Computed values

Task: estimate the BEEF-vdW result for Be4FePb (F-43m, #216).
Answer: cell volume V (Z = 4) 262.2 Å³

Task: estimate the PBEsol result for Sc2Si3Ge3 (C2/m, #12).
Answer: cell volume V 544.9 Å³, number of formula units Z 4 and volume per atom 17.03 Å³

Q: What does r2SCAN+rVV10 give for Al5BiP4 (Cc, #9)?
A: The cell volume V (40 atoms) is 890.0 Å³.

Task: estimate the r2SCAN+rVV10 result for NASICON NaMo2(PO4)3.
Answer: cell volume V (hexagonal axes, Z = 6) 1427 Å³

Task: estimate the SevenNet-0+D3(BJ) (machine-learned potential) result for CaHOF (R3m).
Answer: cell volume V (hexagonal axes, Z = 3) 161.8 Å³ and volume per atom 13.48 Å³

Task: estimate the HISS result for Pt2AgCu3 (P4/mmm, #123).
Answer: cell volume V (Z = 1) 83.51 Å³

Task: estimate the r2SCAN+rVV10 result for K3TeF7 (P4/mbm, #127).
Answer: cell volume V 374.2 Å³ and number of formula units Z 2

Q: What does r2SCAN+U give for Cs4Cu6O5 (P-62c, #190)?
A: The cell volume V (Z = 2) is 645.0 Å³.

Task: estimate the PET-OMAD-S (machine-learned potential) result for rock-salt lanthanum monotelluride (Fm-3m, #225).
Answer: cell volume V 260.9 Å³ and number of formula units Z 4

Q: What does PBEsol give for TiV2Mn (Immm)?
A: The cell volume V is 102.8 Å³ and the number of atoms in the cell is 8.

Q: What does rSCAN give for half-Heusler NbFeBi (F-43m)?
A: The cell volume V is 220.8 Å³, the number of atoms in the cell is 12 and the volume per atom is 18.40 Å³.

Task: estimate the r2SCAN+rVV10 result for WSe5 (P1, #1).
Answer: cell volume V 1892 Å³ and number of formula units Z 12

Task: estimate the r2SCAN+D3 result for HfTeSe (P3m1, #156).
Answer: cell volume V 84.18 Å³ and number of atoms in the cell 3

Task: estimate the rev-vdW-DF2 result for KMgRhF6 (P312, #149).
Answer: cell volume V (9 atoms) 139.8 Å³

Task: estimate the PBEsol result for rock-salt yttrium antimonide (Fm-3m, #225).
Answer: cell volume V 228.9 Å³ and number of atoms in the cell 8

Task: estimate the r2SCAN result for CrNiSi (Cmcm, #63).
Answer: cell volume V (Z = 8) 286.3 Å³